With r²SCAN+rVV10 shifted to the HSE06 gap, we obtain for FrCmPo2 (R-3m) a computed energy difference ΔE (absorption onset minus band gap) of 0.16 eV, a photon energy at which the direct absorption coefficient reaches 10 μm⁻¹ of 2.45 eV, an absorption coefficient at 589 nm from direct transitions of 4.7 per μm and a limiting efficiency of a 0.5-micrometre-thick solar cell based on the direct absorption spectrum of 23.1 %.

With MACE-MPA-0 (machine-learned potential), we obtain for Nb$_{4}$Si$_{2}$BC (P312) a softest optical mode frequency at q = 0 (negative if unstable) of 95.90 cm⁻¹.

Measurements on K2Hg3Ge2S8 (Aea2) find a band gap of 2.64 eV (α, orthorhombic). With HSE06 hybrid DFT, we obtain for K$_{2}$Hg$_{3}$Ge$_{2}$S$_{8}$ (Aea2) a computed VBM–CBM gap of 2.33 eV.

With r2SCAN meta-GGA, we obtain for Sr$_{2}$Ir$_{2}$AlSi (P4mm) a reflectance trough wavelength of 400 nm and a reflectivity at the dip of 33 %.

With r2SCAN meta-GGA, we obtain for NaPt$_{2}$Ga$_{2}$ (P4/mbm) an E$_{f}$ of -0.67 eV per atom.

Calculations on BaAuAl2Si (I4mm) with r2SCAN meta-GGA yield a lightness (L*) of 78, a CIELAB a* of -4, a b* value of -1 and a chroma (C*$_{ab}$) of 4.

Calculations on AlCrSe3 (Pnma) (at 300 K) with r2SCAN meta-GGA yield a median v$_{g}$ of heat-carrying phonons along the κ$_{max}$ direction of 1.9 km s⁻¹ and a median phonon lifetime (heat-carrying modes, κ$_{max}$ direction) of 30 ps.

Calculations on NbSe$_{3}$ (P2$_{1}$/m) with DFT (PBEsol) yield a resistivity ρ at 300 K of 250.0 μΩ·cm.

With r2SCAN meta-GGA, we obtain for Au substituting for Zn in Zr5ZnSn3 (P63/mcm) (1 in 4) a lattice parameter a of 8.695 angstrom, a c-axis length of 5.899 angstrom, an average distance from the impurity site to the 8 nearest atoms of 2.841 angstrom and a change in cell volume per atom of 0.617 %.

Calculations on C12H11N5O (P21) with r²SCAN+rVV10 yield an E$_{f}$ of 0.01 eV per atom.

Calculations on Li$_{2}$AlIrO$_{4}$ (P2/m) (+1% biaxial strain in the (100) plane) with r2SCAN meta-GGA yield a softest optical mode frequency at q = 0 (negative if unstable) of 120.2 cm⁻¹, a mean high-frequency relative permittivity of 4.173 and an orientationally averaged refractive index in the long-wavelength limit of 2.043.

With optB88-vdW, we obtain for Li$_{2}$PbSSe$_{2}$ (Cmc2$_{1}$) a volume per atom of 26.0 Å3/atom.

With HSE06 hybrid DFT, we obtain for ordered In$_{2}$Se$_{1.5}$S$_{1.5}$ (I4$_{1}$md) a computed smallest direct band-gap energy E$_{g}$,dir of 1.45 eV.

With r²SCAN+rVV10 with HSE06 band edges, we obtain for Si on Al's site in InAl2Sb3 (Cc) (site 4a at 0.0 0.42 1.0, in the growth that favours it most) a defect formation enthalpy with the Fermi energy at midgap of 0.93 eV.

With r²SCAN+rVV10, we obtain for tantalum lanthanum hafnium oxide glass (Ta$_{0.5}$La$_{0.31}$Hf$_{0.19}$O$_{2.095}$) (remark: a learned potential made the glass) a material density of 7.64 g/cc.

With r2SCAN meta-GGA, we obtain for Sr2YBiO2Te3 (Cm) (+2.4% biaxial strain in the (001) plane) a computed VBM–CBM gap of 2.19 eV.

With r²SCAN+rVV10, we obtain for Cs$_{2}$ScPuBr$_{6}$ (Fm$\bar{3}$m) a computed energy gap E$_{g}$ in the insulating spin channel of 4.99 eV.

Calculations on Ba$_{5}$Hf$_{4}$S$_{13}$ (I4/mmm) with r²SCAN+rVV10 yield a mean atoms-in-molecules (AIM) charge on Ba of 1.55 e, a mean atoms-in-molecules (AIM) charge on Hf of 2.25 e and a mean atoms-in-molecules (AIM) charge on S of -1.29 e.

Calculations on EuNi2Sb2 (I4/mmm) with r²SCAN+rVV10 yield a magnetization M of 0.00 μ_B/atom.

With r2SCAN meta-GGA, we obtain for Sc$_{6}$PtAl$_{3}$ (P2$_{1}$/m) an intraband plasma frequency of 1.80 eV, an rms band velocity at the Fermi level of 1.76 ×10⁵ m/s, a ρ$_{0λ}$ product of 29.2 ×10⁻¹⁶ Ω m², an ω$_{p}$,min of 1.39 eV, a maximum plasma energy ħω_p of 2.23 eV and a resistivity–mean free path product along the best axis of 19.6 ×10⁻¹⁶ Ω m².

Calculations on Y$_{3}$ZrO (Pm$\bar{3}$m) with r2SCAN meta-GGA yield a reflectivity at 450 nm of 49 %, a reflectivity at 550 nm of 49 %, a reflectivity at 633 nm of 54 % and a reflectivity at 650 nm of 53 %.

Calculations on Y$_{2}$Hf$_{2}$N$_{3}$ (C2/m) with Eliashberg theory (on r²SCAN's linear response, with PBEsol's spin-orbit correction) yield a γ (r2SCAN, with SOC correction if any) of 6.65 mJ/(mol K²), an anisotropic Eliashberg T$_{c}$ (r2SCAN, with any spin-orbit correction) of 1.1 K, an electron-phonon coupling strength of 0.37, a superconducting critical temperature T$_{c}$ (isotropic Migdal–Eliashberg, r2SCAN, with any spin–orbit coupling correction) of 0.2 K, a defect-free London length λ$_{L}$ calculated with r2SCAN, including the spin-orbit correction if any of 90 nm and a ξ$_{clean}$ (r²SCAN, incl. spin-orbit coupling correction, if any) of 1496 nm.

With DFT-LDA, we obtain for IrCoCu2Al6 (P3m1) an electronic density of states near the Fermi level (within about 0.2 eV) of 0.257 states/eV per atom.

With r2SCAN meta-GGA, we obtain for Ta$_{4}$Fe$_{3}$ (P6/mmm) a mean atoms-in-molecules (AIM) charge on Ta of 0.45 e and a mean atoms-in-molecules (AIM) charge on Fe of -0.60 e.